First-principles data

Compound; Symmetry; Functional; Result
RbIn4Br5; I4/m; r2SCAN+rVV10; "unit cell volume (Z = 2) 722.4 Å³; volume per atom 36.12 Å³"
CdZn4Se5; I-4, No. 82; r²SCAN; "unit cell volume 476.6 Å³; number of formula units Z 2"
HfB4; P4/mbm; GGA-PBEsol; "unit cell volume 181.8 Å³; number of atoms in the cell 20"
Eu4SrSe5; C2/m, No. 12; PBE+U; "volume of the unit cell 611.6 Å³; number of atoms in the cell 20"
Nb4VIr5; P4/mmm, No. 123; r2SCAN+SOC; "cell volume 153.9 Å³; number of formula units Z 1; volume per atom 15.39 Å³"
Sr2OTe; P4/nmm, No. 129; GGA-PBEsol; "cell volume V 211.9 Å³; number of formula units Z 2"
CaMgLa4Se5S; Pm; PET-OMat-S (machine-learned potential); "unit cell volume 318.0 Å³; number of atoms in the cell 12"
CaBi2O4; C2/m, No. 12; MACE-MPA-0 (machine-learned potential); "unit cell volume 254.1 Å³; number of formula units Z 2"
SnGe3; P-3m1, No. 164; GGA-PBE; "unit cell volume 216.9 Å³; number of formula units Z 2"
AgCu6Si; P-6m2, No. 187; AM05; volume of the conventional unit cell (8 atoms) 96.83 Å³
NaRh2NbO6; P21/m; r2SCAN+rVV10; "volume of the unit cell 212.2 Å³; number of atoms in the cell 20; volume per atom 10.61 Å³"
ZnGa4Bi; C2/m, No. 12; r²SCAN; "volume of the conventional unit cell (24 atoms) 518.6 Å³; volume per atom 21.61 Å³"
Sn4SiC3; R3m, No. 160; PET-MAD-S 1.6 (machine-learned potential); "volume of the conventional unit cell (hexagonal axes) 444.3 Å³; number of atoms in the cell 24"
Nb4SSe6Te; Cm, No. 8; rev-vdW-DF2; conventional cell volume (24 atoms) 538.6 Å³
BaPdGe3; I4mm, No. 107; r²SCAN; unit-cell volume (Z = 2) 218.4 Å³
Ag2HgO2; C2/m, No. 12; r2SCAN+rVV10; unit-cell volume (10 atoms) 170.8 Å³
Au7Hg; I4/mmm; r²SCAN; cell volume (Z = 2) 287.5 Å³
Ni17CuSn4TeSe3; P4mm, No. 99; r²SCAN; volume of the conventional unit cell (26 atoms) 358.3 Å³
Cs2ZrBr3Cl3; P1; PET-OMAD-S (machine-learned potential); volume of the conventional unit cell (9 atoms) 293.1 Å³
CuAl2PN4; I-42m, No. 121; r²SCAN; unit cell volume (16 atoms) 158.9 Å³
HfZrTi2N4; P4/mmm, No. 123; MACE-MPA-0 (machine-learned potential); "unit cell volume 87.56 Å³; number of formula units Z 1"
monoclinic CuO; -; r2SCAN+U+rVV10; volume of the unit cell (Z = 4) 82.32 Å³
C9H14EuN3O10S3; P-1, No. 2; r2SCAN+rVV10; unit cell volume (80 atoms) 814.4 Å³
rhombohedral MoS2; -; PET-OMat-S+D3(BJ) (machine-learned potential); "unit cell volume (hexagonal axes) 157.1 Å³; number of atoms in the cell 9; volume per atom 17.45 Å³"
CaCoGa4; Pmma, No. 51; GGA-PBEsol; "unit-cell volume 200.0 Å³; number of atoms in the cell 12; volume per atom 16.67 Å³"
Cu3NiAl6; Amm2; OFR2; "cell volume 267.1 Å³; number of atoms in the cell 20"
Hf2Sn2S3Se5; Cm, No. 8; PET-OMat-S+D3(BJ) (machine-learned potential); "unit cell volume 578.7 Å³; number of formula units Z 2; volume per atom 24.11 Å³"
Rb2KFeO3; C2/m, No. 12; PBE+U; unit cell volume (Z = 4) 575.4 Å³
CaPr2In3; P4/mmm, No. 123; r²SCAN; unit-cell volume (Z = 1) 174.8 Å³
Nb3CN2; P21, No. 4; r2SCAN+D3(BJ); "unit-cell volume (12 atoms) 128.4 Å³; volume per atom 10.70 Å³"
AgAl(SO4)2; C2/m, No. 12; r²SCAN; "conventional cell volume 289.7 Å³; number of atoms in the cell 24; volume per atom 12.07 Å³"
Fe6GeB2; Immm, No. 71; r²SCAN; "unit cell volume (36 atoms) 373.7 Å³; volume per atom 10.38 Å³"